Calculated properties

According to r2SCAN+rVV10, monoclinic GeInNaSe₄ [P2₁/c] has a magnetic moment of 0.00 μB/formula unit.